First-principles data

Q: What does PBEsol + spin-orbit coupling give for Zr6GaBi2 (space group P-62m)?
A: The Drude plasma frequency is 2.0 eV, the ⟨v_F²⟩^(1/2) is 0.32 ×10⁶ m/s, the Allen–Dynes logarithmically averaged phonon energy is 15 meV, the ħω̄_2 is 18 meV, the electron-phonon coupling constant λ times mean square phonon energy is 52 meV² and the phonon energy at which the cumulative electron-phonon coupling λ(ω) reaches half its total is 18 meV.

Task: estimate the r²SCAN result for Sc3GeN (space group Cmcm).
Answer: ωp (E ∥ a) 5.2 eV, b-axis plasma energy 2.2 eV and ħω_p,c 1.4 eV

Task: estimate the r²SCAN result for LaPd5 (space group P6/mmm).
Answer: Drude plasma frequency 4.0 eV, ⟨v_F²⟩^(1/2) 0.31 ×10⁶ m/s, Allen–Dynes logarithmically averaged phonon energy 8.1 meV, ħω̄_2 11 meV, electron-phonon coupling constant λ times mean square phonon energy 80 meV² and phonon energy at which the cumulative electron-phonon coupling λ(ω) reaches half its total 8.2 meV

Q: What does r²SCAN give for Zr2TaNbGe2 (space group Immm)?
A: The Drude plasma frequency is 4.3 eV, the ⟨v_F²⟩^(1/2) is 0.56 ×10⁶ m/s, the Allen–Dynes logarithmically averaged phonon energy is 17 meV, the ħω̄_2 is 20 meV, the electron-phonon coupling constant λ times mean square phonon energy is 130 meV² and the phonon energy at which the cumulative electron-phonon coupling λ(ω) reaches half its total is 18 meV.

Q: What does GGA-PBEsol give for Sc5Rh4Si10 (space group P4/mbm)?
A: The Drude plasma frequency is 3.0 eV, the ⟨v_F²⟩^(1/2) is 0.36 ×10⁶ m/s, the D(EF) including both spins is 0.41 per eV per atom, the total e–ph coupling constant is 0.79, the transport EPC parameter is 0.84 and the phonon energy at which the cumulative transport electron-phonon coupling reaches half its total is 15 meV.

Q: What does r²SCAN give for MgNi3Si6 (space group R-3m)?
A: The Drude plasma frequency is 5.3 eV, the ⟨v_F²⟩^(1/2) is 0.85 ×10⁶ m/s, the D(EF) including both spins is 0.21 per eV per atom, the total e–ph coupling constant is 0.26, the transport EPC parameter is 0.26 and the phonon energy at which the cumulative transport electron-phonon coupling reaches half its total is 31 meV.

Q: What does r²SCAN give for Pd5AgP (space group P4/mmm)?
A: The ωp (E ∥ a) is 5.0 eV and the ħω_p,c is 4.8 eV.

Q: What does PBEsol + spin-orbit coupling give for Ca2MgPt2 (space group Immm)?
A: The Drude plasma frequency is 4.5 eV, the ⟨v_F²⟩^(1/2) is 0.61 ×10⁶ m/s, the D(EF) including both spins is 0.46 per eV per atom, the total e–ph coupling constant is 0.22, the transport EPC parameter is 0.21 and the phonon energy at which the cumulative transport electron-phonon coupling reaches half its total is 12 meV.

Task: estimate the r²SCAN result for Sr3ZnIn (space group Cmcm).
Answer: Drude plasma frequency 2.4 eV, ⟨v_F²⟩^(1/2) 0.36 ×10⁶ m/s, Allen–Dynes logarithmically averaged phonon energy 7.5 meV, ħω̄_2 8.9 meV, electron-phonon coupling constant λ times mean square phonon energy 26 meV² and phonon energy at which the cumulative electron-phonon coupling λ(ω) reaches half its total 7.0 meV

Q: What does r²SCAN give for Ti4C3N (space group Pm-3m)?
A: The Drude plasma frequency is 4.8 eV, the ⟨v_F²⟩^(1/2) is 0.64 ×10⁶ m/s, the D(EF) including both spins is 0.21 per eV per atom, the total e–ph coupling constant is 0.36, the transport EPC parameter is 0.43 and the phonon energy at which the cumulative transport electron-phonon coupling reaches half its total is 45 meV.

Task: estimate the r²SCAN result for Mo2BC (space group Cmcm) (remark: Its bands change steeply within kT of the Fermi level, as in a semimetal, so the values depend strongly on where the functional puts the bands' edges).
Answer: Drude plasma frequency 4.9 eV, ⟨v_F²⟩^(1/2) 0.51 ×10⁶ m/s, D(EF) including both spins 0.36 per eV per atom, total e–ph coupling constant 0.98, transport EPC parameter 1.48 and phonon energy at which the cumulative transport electron-phonon coupling reaches half its total 12 meV

Task: estimate the r²SCAN result for CaNiGe2 (space group Cmcm).
Answer: ωp (E ∥ a) 5.0 eV, b-axis plasma energy 4.0 eV and ħω_p,c 5.6 eV

Q: What does PBEsol + spin-orbit coupling give for Ir2ZnB2 (space group I4/mmm)?
A: The Drude plasma frequency is 2.5 eV, the ⟨v_F²⟩^(1/2) is 0.49 ×10⁶ m/s, the D(EF) including both spins is 0.11 per eV per atom, the total e–ph coupling constant is 0.09, the transport EPC parameter is 0.08 and the phonon energy at which the cumulative transport electron-phonon coupling reaches half its total is 15 meV.

Q: What does r²SCAN give for HfRh4Zn2Al (space group P4/mmm)?
A: The Drude plasma frequency is 4.0 eV, the ⟨v_F²⟩^(1/2) is 0.61 ×10⁶ m/s, the Allen–Dynes logarithmically averaged phonon energy is 17 meV, the ħω̄_2 is 20 meV, the electron-phonon coupling constant λ times mean square phonon energy is 45 meV² and the phonon energy at which the cumulative electron-phonon coupling λ(ω) reaches half its total is 18 meV.

Task: estimate the GGA-PBEsol result for Fe5Rh3 (space group Im-3m).
Answer: ωp for majority-spin electrons 4.5 eV, N(EF) for majority spin 0.11 per eV per atom, λep for majority-spin carriers 0.076, majority-spin transport electron-phonon coupling constant 0.073, Drude plasma energy ħω_p in the minority-spin channel 2.5 eV and minority-spin DOS at EF 0.48 per eV per atom

Task: estimate the r²SCAN result for TbAl2Ge2 (space group P-3m1).
Answer: ωp (E ∥ a) 5.7 eV and ħω_p,c 1.9 eV